First-principles data

YPtAl₂ in Pnma by DFT (r2SCAN) → ΔE_hull 34 meV per atom, cohesive energy E_c 5.29 eV/atom, total DOS at the Fermi energy 0.26 per eV per atom, unrenormalised electronic heat capacity coefficient 2.48 mJ/(mol K²), crystallographic density D_x 7.39 g/cm³, ΔE_f with SOC -1.042 eV/atom
AgPt₂CoAl₄ in Cmmm by PBEsol+DMFT → linear specific heat coefficient γ 9.448 mJ/(mol K²)
LiPtF6 in P-31c by DFT (r2SCAN) → ΔE_hull 0.0 meV per atom, cohesive energy E_c 3.45 eV/atom, total DOS at the Fermi energy 0.67 per eV per atom, unrenormalised electronic heat capacity coefficient 12.72 mJ/(mol K²), crystallographic density D_x 5.52 g/cm³, ΔE_f with SOC -1.918 eV/atom
Cr₂Ir in Cmcm, -3% (001) biaxial strain by PBEsol+DMFT → linear specific heat coefficient γ 10.023 mJ/(mol K²)
SrNi₂Si₂ in Fddd by DFT (r2SCAN) → ΔE_hull 34 meV per atom, cohesive energy E_c 4.64 eV/atom, total DOS at the Fermi energy 0.58 per eV per atom, unrenormalised electronic heat capacity coefficient 6.80 mJ/(mol K²), crystallographic density D_x 5.01 g/cm³
La₆RuIrPt₂ in R3 by DFT (r2SCAN) → ΔE_hull 55 meV per atom, cohesive energy E_c 5.59 eV/atom, total DOS at the Fermi energy 0.67 per eV per atom, unrenormalised electronic heat capacity coefficient 15.7 mJ/(mol K²), crystallographic density D_x 8.20 g/cm³, ΔE_f with SOC -0.726 eV/atom
ZrSSe in Pnma by PET-OMAD-S (machine-learned potential) → min. optical phonon freq. at Γ (imag. as negative) 72.16 cm-1, mean linear expansion coefficient α at 300 K 10.87 10⁻⁶/K, thermodynamic Grüneisen parameter γ_th at 300 K 1.360, Cp (300 K) 70.38 J/(mol K), entropy (298.15 K) 93.99 J/(mol K)
CsVOF₃ in Pbam by r²SCAN+U → molar heat capacity at constant volume at 50 K 39.0 J/(mol K), molar heat capacity at constant volume at 100 K 72.0 J/(mol K), molar heat capacity at constant volume at 200 K 108.0 J/(mol K), molar heat capacity at constant volume at 298 K 124.2 J/(mol K), molar heat capacity at constant volume at 600 K 141.0 J/(mol K), molar heat capacity at constant volume at 1000 K 146.4 J/(mol K)
Na₃Li₃Fe₃P₄O₁₆ in I2₁3 by a learned potential, harmonic, at constant volume, without any electrons' part, on a structure that the potential relaxed and DFT didn't → constant-volume heat capacity C_V at 298 K (MLIP, harmonic approximation) 502 J/(mol K)
Pt₂CuAu in C2/m by DFT (r2SCAN) → ΔE_hull 30 meV per atom, cohesive energy E_c 4.76 eV/atom, total DOS at the Fermi energy 0.44 per eV per atom, unrenormalised electronic heat capacity coefficient 4.16 mJ/(mol K²), crystallographic density D_x 18.04 g/cm³, ΔE_f with SOC -0.086 eV/atom
La2Cu3Ge5 in Ibam by DFT (r2SCAN) → ΔE_hull 64 meV per atom, cohesive energy E_c 4.40 eV/atom, total DOS at the Fermi energy 0.31 per eV per atom, unrenormalised electronic heat capacity coefficient 7.4 mJ/(mol K²), crystallographic density D_x 7.36 g/cm³
Zr2Mo2CN in P2/m by PBEsol+DMFT → linear specific heat coefficient γ 6.660 mJ/(mol K²)
MgRh₂Ga₄ in P4₂/mnm by DFT (r2SCAN) → ΔE_hull 93 meV per atom, cohesive energy E_c 3.90 eV/atom, total DOS at the Fermi energy 0.33 per eV per atom, unrenormalised electronic heat capacity coefficient 5.46 mJ/(mol K²), crystallographic density D_x 7.57 g/cm³
La₅Rh₂Pd₂ in Cmce by DFT (r2SCAN) → ΔE_hull 39 meV per atom, cohesive energy E_c 5.03 eV/atom, total DOS at the Fermi energy 0.50 per eV per atom, unrenormalised electronic heat capacity coefficient 10.62 mJ/(mol K²), crystallographic density D_x 7.90 g/cm³
HfNbMo in Amm2 by DFT (r2SCAN) → ΔE_hull 25 meV per atom, cohesive energy E_c 6.21 eV/atom, total DOS at the Fermi energy 0.90 per eV per atom, unrenormalised electronic heat capacity coefficient 6.36 mJ/(mol K²), crystallographic density D_x 10.82 g/cm³, ΔE_f with SOC -0.073 eV/atom
Lu₂VO₅ in Pnma by PET-OMat, harmonic, at constant volume, on a structure that the potential relaxed and DFT didn't → constant-volume heat capacity C_V at 298 K (MLIP, harmonic approximation) 155.2 J/(mol K)